At the r2SCAN+U level, monoclinic Cu2Al6O17B4 (space group #8) shows an E_hull of 8 meV/atom and a ρ_calc of 3.16 g/cm³.

According to DFT-r2SCAN, orthorhombic CaTi2O10P2 (space group #43) has an E_hull of 44 meV/atom, a cohesive energy Ec of 6.07 eV per atom and a ρ_calc of 3.48 g/cm³.

Experiment gives In2Te5 (phase not stated) a formation enthalpy of -175.3 kJ/mol (298.15 K). According to r2SCAN+rVV10, diindium pentatelluride(II) has an E_hull of 0.0 meV/atom, a cohesive energy Ec of 2.85 eV per atom, a ρ_calc of 5.89 g/cm³ and a formation enthalpy with spin-orbit coupling of -0.302 eV per atom.

According to DFT-r2SCAN, cubic Am2Ge2O7 (space group #227) has an E_hull of 0.0 meV/atom, a cohesive energy Ec of 5.45 eV per atom, a ρ_calc of 9.57 g/cm³ and a formation enthalpy with spin-orbit coupling of -2.540 eV per atom.